First-principles data

1. α-Al(111) with a cubic C(111) overlayer: r²SCAN+rVV10 (remark: an idealized interface; this method failed its lab check) inverse interface capacitance 1/Ci (ions relaxed) -2.7 m²/F, additional equivalent oxide thickness (EOT) including ionic relaxation -0.9 Å